First-principles data

- WO3 in Pmn21: r2SCAN+U magnetic moment 0.00 Bohr magnetons per atom
- rhombohedral Na₂Mn₃Cl₈ in R3̄m, rhombohedral, (0001) face, terminated by Na over 4 Cl: r2SCAN+U γ_surf 0.23 J m⁻²
- orthorhombic Rh₂SiBi in Pmc2₁, orthorhombic: r²SCAN worst-axis ρ0λ 49.3 ×10⁻¹⁶ Ω m²
- orthorhombic MgMoO₄ in Cmcm, orthorhombic, at T = 300 K: r²SCAN intragranular κ_lat along the a axis (grain size 100 nm) 6.9 W/mK, phonon thermal conductivity in the b direction inside one 100 nm grain 5.1 W/mK, phonon thermal conductivity in the c direction inside one 100 nm grain 5.1 W/mK
- rhombohedral Mg₅SeS₄ in R3̄m, rhombohedral: r²SCAN modulus of elasticity in shear 55 GPa, modulus of elasticity 133 GPa
- CrVO4-type TlPO₄: PET-OMAD-S (machine-learned potential) (remark: without LO-TO splitting) highest-frequency Γ mode without LO–TO splitting 1055 cm⁻¹
- monoclinic Ba₃Zn₂P₄ in C2/m, monoclinic: r2SCAN+rVV10 mean vibrational frequency 159 cm⁻¹, first-moment Debye temperature 305 K, max. phononic bandgap width 117 cm⁻¹, ZPE 29.5 meV/atom, heat capacity per unit mass at constant volume and 298 K 0.317 kJ/(kg K)
- tetragonal CrTiO₄ in I4₁/a, tetragonal: r2SCAN+U B0 244 GPa
- tetragonal GaAl₃As₄ in P4̄m2, tetragonal: HSE06 calculated band gap 2.07 eV [expt.: Ga0.25Al0.75As (alloy, F-43m): band gap 2.0 eV (300 K, indirect, Schottky barrier photoresponse)]
- MgZn2SnSe4 in I-42m: HSE06 enthalpy of formation -0.75 eV per atom
- tetragonal GdC₂: r²SCAN volume-normalized absorption cross section of a small nanosphere in water (400–700 nm) 66 μm²/μm³, volume-normalized absorption cross section of a small nanosphere in water (700–1350 nm) 6.3 μm²/μm³
- SrPd3P2 in C2/m: r²SCAN Sr 4d partial density of states at the Fermi level per eV per Sr atom 0.30, Pd 4d partial density of states at the Fermi level per eV per Pd atom 0.35, P 3p partial density of states at the Fermi level per eV per P atom 0.48
- hexagonal VPd₃Pt₃ in P6₃/m, hexagonal: r²SCAN calculated band gap 0.00 eV
- Sr2Pt4InSb3 in P-4m2: r²SCAN width of the photon-energy range with hyperbolic dispersion 0.00 eV, average interband dielectric loss factor ε″ over the 800–2500 nm band 26
- Mo₂C(010)/TiO₂(101) (P4₂/mnm) interface: r2SCAN+rVV10 with HSE06 band edges (remark: this method failed a lab check: a barrier's change between two metals on one substrate) ΦBn 0.73 eV, ΦBp 2.64 eV
- rhombohedral VSn₂S₆ in R3̄, rhombohedral, fixed ZrSn₂S₆ cell: r2SCAN+D3(BJ) mean nearest-neighbour distance 2.444 Å, average V-site bond length (6 nearest neighbors) 2.402 Å
- K2Li(NH2)3 in P42/m: r²SCAN modulus of elasticity in shear 11.0 GPa, modulus of elasticity 27.9 GPa, Poisson's ratio 0.26, ρ_calc 1.62 g cm⁻³, modulus of hydrostatic compression 19.5 GPa, universal elastic anisotropy (AU) 0.15
- triclinic GaSe₂ in P1̄, triclinic: HSE06+D3 calculated band gap 1.37 eV
- tetragonal Ti₂Ni₉Zn in P4/mmm, tetragonal: r²SCAN a 3.570 Å, cell parameter along the c axis 10.60 Å
- CaB2O3F2 in P31m: GGA-PBEsol B0 79 GPa
- Sr3Ag2Al7 in R-3m: r²SCAN λ_dip (reflectance) 410 nm, reflectance at the dip 53 %
- orthorhombic Ra₃Am₂O₅Te in Pmmm, orthorhombic: r²SCAN magnetic moment 0.00 Bohr magnetons per atom
- Sc6Si2Te3Se in C2/m: r²SCAN Vzz(Si) -0.26 ×10²¹ V/m², EFG asymmetry parameter η at the Si site 0.68, Vzz(Se) -1.81 ×10²¹ V/m², EFG asymmetry parameter η at the Se site 0.14
- hexagonal Cr₄GeC₂As in P6̄m2, hexagonal: r²SCAN nearest-neighbour Cr–C distance 2.03 Å, nearest-neighbour Cr–As distance 2.54 Å, nearest-neighbour Cr–Ge distance 2.66 Å